formula & space group & method & result \\
\hline
AgInGeSe4 & I-4 & r²SCAN+rVV10 & cell volume (14 atoms) 363.3 Å³ \\
Y2Ir6B & Fm-3m & r²SCAN & cell volume 551.9 Å³; number of formula units Z 4; volume per atom 15.33 Å³ \\
NaNO2 & P-421m & r²SCAN & cell volume 120.6 Å³; number of formula units Z 2 \\
Pd4Ag4AlGa & Cmmm & HSE & cell volume (20 atoms) 314.9 Å³ \\